compound  symmetry  theory  result
Fr₃MnF₆  I4/mmm  r2SCAN+U  electric field gradient (EFG) Vzz at manganese nuclei -8.74 ×10²¹ V/m²; EFG asymmetry (Mn) 0.00; Mn NQCC (absolute value) 69.7 MHz; highest nuclear quadrupole resonance frequency of manganese 20.9 MHz
LaPd₂Al₂  P4/nmm  r²SCAN  electric field gradient (EFG) Vzz at lanthanum nuclei 4.00 ×10²¹ V/m²; EFG asymmetry (La) 0.00; La NQCC (absolute value) 19.9 MHz; highest nuclear quadrupole resonance frequency of lanthanum 4.27 MHz
Ti4BiSb  I4mm  r²SCAN  electric field gradient (EFG) Vzz at bismuth nuclei 4.46 ×10²¹ V/m²; EFG asymmetry (Bi) 0.00; Bi NQCC (absolute value) 45.5 MHz; highest nuclear quadrupole resonance frequency of bismuth 7.59 MHz; electric field gradient (EFG) Vzz at antimony nuclei -3.30 ×10²¹ V/m²; EFG asymmetry (Sb) 0.00
La₄GeBi₂  I4̄2d  r2SCAN+rVV10  electric field gradient (EFG) Vzz at lanthanum nuclei 6.22 ×10²¹ V/m²; EFG asymmetry (La) 1; La NQCC (absolute value) 31.0 MHz; highest nuclear quadrupole resonance frequency of lanthanum 5.92 MHz; electric field gradient (EFG) Vzz at germanium nuclei 6.39 ×10²¹ V/m²; EFG asymmetry (Ge) 0.00
Zr₄RhPd  P4/mcc  r²SCAN  electric field gradient (EFG) Vzz at palladium nuclei -4.98 ×10²¹ V/m²; EFG asymmetry (Pd) 0.00; Pd NQCC (absolute value) 79.5 MHz; highest nuclear quadrupole resonance frequency of palladium 23.9 MHz
defect pyrochlore CsFe₂F₆  Pnma  r2SCAN+U  electric field gradient (EFG) Vzz at cesium nuclei 2.10 ×10²¹ V/m²; EFG asymmetry (Cs) 0.03; Cs NQCC (absolute value) 0.174 MHz; highest nuclear quadrupole resonance frequency of cesium 0.037 MHz
Mg₇PdIn₂  C2/c  r²SCAN  electric field gradient (EFG) Vzz at palladium nuclei 2.25 ×10²¹ V/m²; EFG asymmetry (Pd) 0.59; Pd NQCC (absolute value) 35.9 MHz; highest nuclear quadrupole resonance frequency of palladium 10.2 MHz; electric field gradient (EFG) Vzz at indium nuclei -8.76 ×10²¹ V/m²; EFG asymmetry (In) 0.77
Li₂NiP₄O₁₂  Cc  r2SCAN+U  electric field gradient (EFG) Vzz at nickel nuclei 1.70 ×10²¹ V/m²; EFG asymmetry (Ni) 0.05; Ni NQCC (absolute value) 6.66 MHz; highest nuclear quadrupole resonance frequency of nickel 3.33 MHz
Ag₂H₂P₂O₇  Fddd  r²SCAN  electric field gradient (EFG) Vzz at silver nuclei 3.66 ×10²¹ V/m²; EFG asymmetry (Ag) 0.95; electric field gradient (EFG) Vzz at phosphorus nuclei 4.89 ×10²¹ V/m²; EFG asymmetry (P) 0.47
TlCuAsO₄  C2/c  r2SCAN+U  electric field gradient (EFG) Vzz at arsenic nuclei 7.21 ×10²¹ V/m²; EFG asymmetry (As) 0.97; As NQCC (absolute value) 54.2 MHz; highest nuclear quadrupole resonance frequency of arsenic 31.1 MHz
C₆H₁₆Cl₄N₂Pb  P2₁/c  r2SCAN+rVV10  electric field gradient (EFG) Vzz at nitrogen nuclei 2.05 ×10²¹ V/m²; EFG asymmetry (N) 0.25; N NQCC (absolute value) 1.01 MHz; highest nuclear quadrupole resonance frequency of nitrogen 0.825 MHz; electric field gradient (EFG) Vzz at lead nuclei -6.74 ×10²¹ V/m²; EFG asymmetry (Pb) 0.62
Ca₂Ni₃IrGa₄  P4̄m2  r²SCAN  electric field gradient (EFG) Vzz at calcium nuclei -0.42 ×10²¹ V/m²; EFG asymmetry (Ca) 0.09; Ca NQCC (absolute value) 0.416 MHz; highest nuclear quadrupole resonance frequency of calcium 0.089 MHz
LiPbInBr₄  P2₁/m  r2SCAN+rVV10  electric field gradient (EFG) Vzz at indium nuclei 3.55 ×10²¹ V/m²; EFG asymmetry (In) 0.83; In NQCC (absolute value) 66.3 MHz; highest nuclear quadrupole resonance frequency of indium 10.4 MHz
SrTiNbIr2  I-4m2  r²SCAN  electric field gradient (EFG) Vzz at strontium nuclei 4.73 ×10²¹ V/m²; EFG asymmetry (Sr) 0.00; Sr NQCC (absolute value) 34.9 MHz; highest nuclear quadrupole resonance frequency of strontium 5.82 MHz; electric field gradient (EFG) Vzz at titanium nuclei 5.28 ×10²¹ V/m²; EFG asymmetry (Ti) 0.00
La₂YSb₃  C2/m  r2SCAN+rVV10  electric field gradient (EFG) Vzz at yttrium nuclei -0.12 ×10²¹ V/m²; EFG asymmetry (Y) 0.80
SrPdO(AsO4)  C2/c  r²SCAN  electric field gradient (EFG) Vzz at strontium nuclei 3.28 ×10²¹ V/m²; EFG asymmetry (Sr) 0.71; Sr NQCC (absolute value) 24.2 MHz; highest nuclear quadrupole resonance frequency of strontium 3.87 MHz; electric field gradient (EFG) Vzz at arsenic nuclei 6.23 ×10²¹ V/m²; EFG asymmetry (As) 0.51